First-principles data

At the r2SCAN level, Ba2ZnO3 (C2/c) shows an α_a (300 K) of 14.7 ppm/°C, an axial thermal expansivity (1/b)(db/dT) at room temperature of 9.2 ppm/°C and a linear thermal expansion coefficient along the c axis at room temperature of 14.6 ppm/°C.
According to r²SCAN+rVV10, a random substitutional alloy of ZnIn2Se3Te (I-4) has an alloy formation energy relative to the end members of 11.4 meV per atom, an enthalpic interaction parameter of 0.106 eV per shared site, a density of 5.50 g cm⁻³ and a volume in excess of the Vegard's law prediction of 0.4 %.
At the r²SCAN+rVV10 with HSE06 band edges level, Ir(001) bonded to olivine-structured BeAl2O4(100) shows an electron Schottky barrier of 5.26 eV.
At the r2SCAN level, RbYU2O8 (R-3m) shows a ΔE_f of -3.34 eV per atom.
At the HSE06 level, O_{N} in ordered In0.5Ga0.5N (Pmc21) (at (0.5, 0.36, 0.14) on the 2b Wyckoff position) (remark: further charges may be stable) shows a (+1/0) defect level above the top of the valence band of 1.57 eV and a (+1/0) defect level below the bottom of the conduction band of 0.01 eV.
At the r2SCAN level, Ca2Pt4Al3Sn (P-4m2) shows a real permittivity ε′ at 633 nm of -11 and an imaginary part of the dielectric function at 633 nm of 14.
According to LDA, neutral Ir_{Y} in CaYIr4 (F-43m) (24-atom supercell, referenced to the pure elements) (remark: doubtful: it includes the strain energy of another functional's geometry) has a formation enthalpy of 5.26 eV.
At the r²SCAN + SOC level, holes in La3YO6 (R-3) (remark: The holes are so heavy that they may hop rather than move in bands, which the calculation assumes) shows a Seebeck coefficient (1e+18 cm⁻³ doping, 300 K) of 785 μV K⁻¹, a Seebeck coefficient (1e+19 cm⁻³ doping, 300 K) of 587 μV K⁻¹, a Seebeck coefficient (1e+20 cm⁻³ doping, 300 K) of 389 μV K⁻¹ and a Seebeck coefficient (1e+21 cm⁻³ doping, 300 K) of 190 μV K⁻¹.
At the r²SCAN, for the best-conducting or the mean polarisation level, La4Al3I6 (P-31m) (wavelength: 555, thickness: 200) (remark: above a zero of ε1 at 0.62 eV that is too damped to count) shows an E_pl of the lowest plasmon mode (best-conducting or average polarization) of 14.11 eV.
At the r²SCAN+rVV10 level, Rb3Ho3US8 (R-3m) (remark: 4f levels left out) shows a theoretical smallest direct band-gap energy E_g,dir of 0.89 eV.
At the r2SCAN level, Sc2Ir5InB2 (P4/mbm) shows a shear modulus of 106 GPa, an E of 276 GPa, a Poisson's ratio ν of 0.30, a density of 14 g cm⁻³, a B of 233 GPa and a universal anisotropy index A^U of 0.12.
According to r²SCAN+rVV10, a (101)-oriented surface of BiSeBr (Pnma) (outermost layer Br, subsurface Br and Bi) has an outward displacement of the outermost Br atoms relative to the slab centre of 0.01 Å.
At the PBEsol level, LaTiP2 (R-3m) shows a cell volume per atom of 19.9 Å3/atom.
According to r2SCAN, Ti5VPt2 (P-4m2) has a theoretical energy gap of 0.00 eV.
According to r2SCAN, Eu5Rh2 (C2/c) has a ρ × λ (worst axis) of 55.9 ×10⁻¹⁶ Ω m² and a current spin polarisation P of -44 %.
At the r2SCAN level, RhPdAs (F-43m) shows an unscreened intraband plasma energy of 5.11 eV, a lowest plasmon frequency of 16.56 eV, a −ε_1/ε_2 at 633 nm of 0.39, a fraction of incident sunlight absorbed by an opaque specimen of 44 %, a luminous transmittance of a 10 nm thick film of 39 % and an average imaginary part of the interband relative permittivity (800–2500 nm) of 23.